We ran r²SCAN on CrFe3Pt12 (#123) and found that its energy above the ground-state hull is 0.0 meV atom⁻¹, its atomisation energy per atom is 5.66 eV/atom, its total DOS at the Fermi energy is 0.87 per eV per atom, its band-structure Sommerfeld coefficient γ_band is 32.6 mJ/(mol K²), its ρ is 18.08 g/cm3 and its formation energy with SOC is -0.291 eV/atom.

When paramontroseite vanadium dioxide (VO2) is calculated with r²SCAN+U, the energy above the ground-state hull is 81 meV atom⁻¹, the total DOS at the Fermi energy is 0.07 per eV per atom, the band-structure Sommerfeld coefficient γ_band is 0.51 mJ/(mol K²) and the ρ is 4.30 g/cm3. Experimentally, VO2 (Pnma) has a density of 4 g/cm³ (paramontroseite, orthorhombic).

When ZnGa4Al (#15) is calculated with r²SCAN, the energy above the ground-state hull is 120 meV atom⁻¹, the atomisation energy per atom is 2.62 eV/atom, the total DOS at the Fermi energy is 0.37 per eV per atom, the band-structure Sommerfeld coefficient γ_band is 5.28 mJ/(mol K²) and the ρ is 5.86 g/cm3.

When CaNi2Al3 (P6/mmm) is calculated with r²SCAN, the energy above the ground-state hull is 80 meV atom⁻¹, the atomisation energy per atom is 4.17 eV/atom, the total DOS at the Fermi energy is 0.63 per eV per atom, the band-structure Sommerfeld coefficient γ_band is 8.88 mJ/(mol K²) and the ρ is 4.09 g/cm3.